r2SCAN+rVV10 predicts that A15 W(111) on top of Ho(0001) has a work of separation per unit area of 4.21 J m-2, a minimum interfacial distance of 2.95 angstrom and a contact potential difference V_CPD of 1.11 eV.
SevenNet-l3i5 (machine-learned potential) gives Co2C [Pnnm] (-1.6% uniaxial strain along [001]) an E_strain of 1.289 meV atom⁻¹ and a uniaxial stress (tension positive) of -2.729 GPa.
r2SCAN+rVV10 predicts that Al2InP3 [Imm2] has a cell volume per atom of 22 Å3/atom.
PBEsol+DMFT at 300 K with a fixed double counting, paramagnetic predicts that Ti6Mo2Mn11 [P-6m2] (double counting: fixed, bands: pbesol, kelvin: 300) has a paramagnetic DMFT band gap of 0.0 eV, a DFT+DMFT mass enhancement factor of 1.94, a linear specific-heat coefficient γ (DMFT, per f.u.) of 179.4 mJ/(mol K²), a maximum persistent local magnetic moment along one axis in the paramagnetic state (DMFT) of 0.61 Bohr magnetons and a largest unscreened (instantaneous) local moment along one axis within DMFT of 2.25 Bohr magnetons.
r2SCAN+rVV10 predicts that Bi3Cu3Si2 [P1] has a density of 8.39 g/cm3, a signed distance to the hull of all other phases (positive above) of 65 meV atom⁻¹, an atomization energy per atom of 3.68 eV atom⁻¹ and an electronic DOS g(EF) of 0.21 per eV per atom.
r2SCAN+rVV10 predicts that the (11-20) surface of OZr2 [P-3m1] (d_slab = 6.5 Å) has a work function of 3.0 eV.
DFT-r2SCAN gives CdGeSr [Pnma] a plasma energy ħω_p of 1.06 eV, a vF,rms of 3.41 ×10⁵ m/s, a product of resistivity and mean free path of 167 ×10⁻¹⁶ Ω m², a minimum plasma energy ħω_p of 0.82 eV, a max. plasma freq. of 1.24 eV and a resistivity scaling figure of merit ρλ for the best axis of 130 ×10⁻¹⁶ Ω m².
r2SCAN+U predicts that Ni7O21Sr9 [R-3c] (T = 300 K) has a phonon thermal conductivity of 1.5 W m-1 K-1, an isotopically pure lattice thermal conductivity of 1.5 W m-1 K-1, a κ_lat (grain size 100 nm) of 1.3 W m-1 K-1, a thermal diffusivity α (lattice only) of 0.57 mm²/s, a constant-volume volumetric heat capacity ρc_v of 2.62 MJ/(m³ K) and a heat-capacity-weighted mean anharmonic linewidth relative to frequency (%) of 7.7.